Simulation summary

- HgZn3S4 (P63mc): r²SCAN+rVV10 unit cell volume (16 atoms) 332.0 Å³
- monoclinic Ti2HfO6 (C2/m): r2SCAN volume of the conventional unit cell 206.8 Å³, number of atoms in the cell 18, volume per atom 11.49 Å³
- hexagonal Ir3SrB2 (P6/mmm): r2SCAN unit cell volume (Z = 1) 82.14 Å³, volume per atom 13.69 Å³
- LaLuAl2O6 (P4/mmm): PBEsol cell volume V 101.8 Å³, number of formula units Z 1
- orthorhombic Mg2CuLaSe4 (Cmcm): r2SCAN unit cell volume (32 atoms) 707.8 Å³
- cubic AgPt4Eu (F-43m): HSE06 (remark: not the ground state) volume of the conventional unit cell (24 atoms) 438.6 Å³, volume per atom 18.28 Å³
- monoclinic MgCu2GeS2Te2 (C2): SevenNet-l3i5 (machine-learned potential) volume of the unit cell (Z = 2) 386.1 Å³
- orthorhombic AlGaO3 (Pna21): PBEsol cell volume V 386.8 Å³, number of atoms in the cell 40
- Si2CGe (P63mc): PBEsol cell volume (Z = 2) 121.2 Å³
- tetragonal Re2HfN6 (I41/amd): r²SCAN+rVV10 conventional cell volume 962.3 Å³, number of atoms in the cell 36, volume per atom 26.73 Å³
- monoclinic PaMg3N4 (P2/c): r2SCAN unit-cell volume 190.4 Å³, number of atoms in the cell 16
- tetragonal PdNaPS4 (I4/mcm): r2SCAN unit cell volume (Z = 4) 667.8 Å³, volume per atom 23.85 Å³